Simulation summary

According to DFT (r2SCAN), tetragonal Mg4ZnSn3 (P4/mmm, #123) has a real relative permittivity (n² − k²) at 633 nm of -23 and an imaginary part of the dielectric function at 633 nm of 21. At the DFT (r2SCAN) level, tetragonal HfTiNi2Cu2Al2 (P-4m2, #115) shows a real relative permittivity (n² − k²) at 633 nm of 4.0 and an imaginary part of the dielectric function at 633 nm of 12. According to r2SCAN+rVV10, monoclinic La4PNSe2 (P2/m, #10) has a real relative permittivity (n² − k²) at 633 nm of 3.3 and an imaginary part of the dielectric function at 633 nm of 1.2. According to DFT (r2SCAN), tetragonal Ce2Ni2In (P4/mbm, #127) has a real relative permittivity (n² − k²) at 633 nm of 0.64 and an imaginary part of the dielectric function at 633 nm of 21. According to DFT (r2SCAN), cubic CoNiCuSi (F-43m, #216) has a real relative permittivity (n² − k²) at 633 nm of -7.2 and an imaginary part of the dielectric function at 633 nm of 15. At the DFT (r2SCAN) level, orthorhombic Ca2Au8Zn3Ga (C222, #21) shows a real relative permittivity (n² − k²) at 633 nm of -17 and an imaginary part of the dielectric function at 633 nm of 20. At the r2SCAN+rVV10 level, trigonal Sr2EuSe3 (P-3m1, #164) shows a real relative permittivity (n² − k²) at 633 nm of 5.3 and an imaginary part of the dielectric function at 633 nm of 0.80. At the DFT (r2SCAN) level, YAu4Sn (P6/mmm) shows a real relative permittivity (n² − k²) at 633 nm of -16 and an imaginary part of the dielectric function at 633 nm of 17. According to DFT (r2SCAN), cubic HfNiRhAl (F-43m, #216) has a real relative permittivity (n² − k²) at 633 nm of 3.2 and an imaginary part of the dielectric function at 633 nm of 11. At the DFT (r2SCAN) level, hexagonal Mg4Ir2InSi (P-6m2, #187) shows a real relative permittivity (n² − k²) at 633 nm of -2.3 and an imaginary part of the dielectric function at 633 nm of 16. According to DFT (r2SCAN), orthorhombic WRuAl (Cmcm, #63) has a real relative permittivity (n² − k²) at 633 nm of 14 and an imaginary part of the dielectric function at 633 nm of 18. At the DFT (r2SCAN) level, orthorhombic ScTi2Sn (Cmcm, #63) shows a real relative permittivity (n² − k²) at 633 nm of 1.4 and an imaginary part of the dielectric function at 633 nm of 25. According to DFT (r2SCAN), tetragonal Tl8Pb (I4/mmm, #139) has a real relative permittivity (n² − k²) at 633 nm of -17 and an imaginary part of the dielectric function at 633 nm of 18. According to DFT (r2SCAN), monoclinic SrMg3Al (P2_1/m, #11) has a real relative permittivity (n² − k²) at 633 nm of -13 and an imaginary part of the dielectric function at 633 nm of 26. At the DFT (r2SCAN) level, orthorhombic Sr3Ga4Sn4 (Immm, #71) shows a real relative permittivity (n² − k²) at 633 nm of 7.4 and an imaginary part of the dielectric function at 633 nm of 21. At the DFT (r2SCAN) level, orthorhombic Sr2PdZn5 (Cmcm, #63) shows a real relative permittivity (n² − k²) at 633 nm of -13 and an imaginary part of the dielectric function at 633 nm of 17. According to DFT (r2SCAN), rhombohedral Ca3Cu8Ag (R3m, #160) has a real relative permittivity (n² − k²) at 633 nm of -9.0 and an imaginary part of the dielectric function at 633 nm of 9.6. According to DFT (r2SCAN), hexagonal TaRhP (P-62m, #189) has a real relative permittivity (n² − k²) at 633 nm of 9.2 and an imaginary part of the dielectric function at 633 nm of 20. According to DFT (r2SCAN), trigonal LiYbGaF6 (P-31c, #163) has a real relative permittivity (n² − k²) at 633 nm of 1.8 and an imaginary part of the dielectric function at 633 nm of 0.12. According to DFT (r2SCAN), PuRh2Au (P4/mmm) has a real relative permittivity (n² − k²) at 633 nm of 14 and an imaginary part of the dielectric function at 633 nm of 18. At the DFT (r2SCAN) level, hexagonal HfTiBiAs (P-6m2, #187) shows a real relative permittivity (n² − k²) at 633 nm of 8.4 and an imaginary part of the dielectric function at 633 nm of 18. At the DFT (r2SCAN) level, monoclinic Cu2Au2Zn7 (C2/m, #12) shows a real relative permittivity (n² − k²) at 633 nm of -12 and an imaginary part of the dielectric function at 633 nm of 26. According to DFT (r2SCAN), hexagonal Hf3NiAu2Zn3 (P-62m, #189) has a real relative permittivity (n² − k²) at 633 nm of 2.1 and an imaginary part of the dielectric function at 633 nm of 26. According to DFT (r2SCAN), monoclinic Rh4Si3P (Pm, #6) has a real relative permittivity (n² − k²) at 633 nm of 20 and an imaginary part of the dielectric function at 633 nm of 14. According to DFT (r2SCAN), Mg2Ga3 (P4/mbm) has a real relative permittivity (n² − k²) at 633 nm of -15 and an imaginary part of the dielectric function at 633 nm of 30. At the DFT (r2SCAN) level, rhombohedral La6Rh2PtN (R3, #146) shows a real relative permittivity (n² − k²) at 633 nm of 1.3 and an imaginary part of the dielectric function at 633 nm of 14. According to DFT (r2SCAN), tetragonal Hf3TiRh2 (P4mm, #99) has a real relative permittivity (n² − k²) at 633 nm of 4.4 and an imaginary part of the dielectric function at 633 nm of 27. According to DFT (r2SCAN), monoclinic Zr6C5 (C2/m, #12) has a real relative permittivity (n² − k²) at 633 nm of 7.7 and an imaginary part of the dielectric function at 633 nm of 15. According to r2SCAN+rVV10, rhombohedral Pt3Se4 (R-3m, #166) has a real relative permittivity (n² − k²) at 633 nm of -1.6 and an imaginary part of the dielectric function at 633 nm of 25. According to DFT (r2SCAN), orthorhombic HfPS (Immm, #71) has a real relative permittivity (n² − k²) at 633 nm of 13 and an imaginary part of the dielectric function at 633 nm of 4.1. At the DFT (r2SCAN) level, orthorhombic Mg2Pt5Ga (Pbam, #55) shows a real relative permittivity (n² − k²) at 633 nm of -9.2 and an imaginary part of the dielectric function at 633 nm of 35. At the DFT (r2SCAN) level, cubic WPd12 (Im-3, #204) shows a real relative permittivity (n² − k²) at 633 nm of -1.8 and an imaginary part of the dielectric function at 633 nm of 28.